{"formula": "C14H18N4O4", "sg": "P21/c", "xc": "r²SCAN+rVV10", "effective mass of electrons [m_e]": 9.60}
{"formula": "Ag3PO4", "sg": "C2/c", "xc": "r2SCAN", "effective mass of electrons [m_e]": 0.58}
{"formula": "ZnMo₂O₇", "sg": "P2₁, no. 4", "xc": "r2SCAN", "effective mass of electrons [m_e]": 4.80}
{"formula": "C₁₂H₁₄Cl₄N₄O₂Pt", "sg": "P-1, no. 2", "case": "external pressure of 6 GPa", "xc": "GLLB-SC", "effective mass of electrons [m_e]": 2.43}
{"formula": "Ge₅Si", "sg": "P2₁/m, no. 11", "xc": "r2SCAN", "effective mass of electrons [m_e]": 0.12}
{"formula": "Ca2CdZnSe4", "sg": "R3m", "xc": "LDA", "effective mass of electrons [m_e]": 0.14}
{"formula": "Li₄InSbO₆", "sg": "C2, no. 5", "xc": "r2SCAN", "effective mass of electrons [m_e]": 0.47}
{"formula": "CmFeAsO", "sg": "P4/nmm, no. 129", "xc": "r2SCAN", "effective mass of electrons [m_e]": 2.30}